| Formula | Symmetry | System | Method | Result |
|---|---|---|---|---|
| Cd4ZnTe5 | R3m | neutral Te vacancy | r2SCAN+rVV10 | change in net spin moment caused by a single vacancy 0.00 Bohr magnetons |
| SnCu4Sr2Sb3 | P-4m2 | - | DFT (r2SCAN) | free-carrier plasma energy without interband screening 3.31 eV; smallest eigenvalue of the unscreened plasma frequency tensor 2.27 eV; first (lowest) plasmon energy 13.26 eV; solar-weighted absorptance of an optically thick sample 48 %; visible transmittance T_vis at a film thickness of 10 nm 37 %; width of the energy range where the principal components of Re ε differ in sign 0.19 eV |